A neutral tungsten antisite on the rhodium site (next to 4 Co, 4 Rh and 4 Ti) in tetragonal Co₃Rh₃WTi in P4̄m2, #115 (32-atom supercell, referenced to the pure elements) was studied in DFT-PBEsol, where its E_f equals 1.63 eV.
A neutral lanthanum monovacancy in tetragonal GaZn₇La₂ in P4̄m2, #115 (30-atom supercell, referenced to the pure elements) was studied in r2SCAN+SOC (remark: doubtful: it includes the strain energy of another functional's geometry), where its E_f equals 3.96 eV.
A neutral indium antisite on the tellurium site (site 2 of 4) in orthorhombic GaIn₄Te₄Se in Imm2, #44 (30-atom supercell, referenced to the pure elements) was studied in DFT-PBEsol, where its E_f equals 0.48 eV.
A neutral yttrium antisite on the polonium site in cubic YPo in Fm3̄m, #225 (Y-rich limit, 32-atom supercell) was studied in DFT-r2SCAN (remark: doubtful), where its E_f equals 2.46 eV.
A neutral rhodium monovacancy in tetragonal Pt₆RhRu in P4/mmm, #123 (32-atom supercell, referenced to the pure elements) was studied in DFT-r2SCAN, where its E_f equals 0.67 eV.
A neutral selenium monovacancy in tetragonal lead diselenide in I4/mcm, #140 (μ_Se at the Se-rich limit) was studied in r2SCAN+rVV10, where its E_f equals 0.64 eV.
A neutral K vacancy (next to 6 Bi and 8 K) in K5AuBi2 in R-3m (32-atom cell, from the pure elements) was studied in optPBE-vdW (remark: doubtful: it includes the strain energy of another functional's geometry), where its E_f equals 0.91 eV.
A neutral cadmium monovacancy in tetragonal Be₄CdTe₅ in I4̄m2, #119 (μ_Cd at the Cd-rich limit) was studied in r2SCAN+rVV10, where its E_f equals 1.61 eV.
A neutral sulfur monovacancy in rhombohedral Y₁₃BaRb₁₂SbS₂₅ in R3, #146 (μ_S at the S-rich limit) was studied in DFT-r2SCAN, where its E_f equals 5.17 eV.
A neutral antimony monovacancy (site 1 of 3) in orthorhombic Ga₅InAs₃Sb₃ in Pmm2, #25 (24-atom supercell, referenced to the pure elements) was studied in DFT (LDA) (remark: doubtful: it includes the strain energy of another functional's geometry), where its E_f equals 2.10 eV.
Within DFT-r2SCAN, a neutral aluminum monovacancy (site 2 of 2) in orthorhombic Al₃TaLaSr₃O₁₂ in Amm2, #38 (40-atom supercell, referenced to the pure elements) is found to have an E_f of 14.03 eV.
Within DFT (LDA), a neutral sulfur monovacancy (next to 3 Sb) in monoclinic Bi₃SbS₃Te₃ in Cm, #8 (30-atom supercell, referenced to the pure elements) (remark: doubtful: it includes the strain energy of another functional's geometry) is found to have an E_f of 1.68 eV.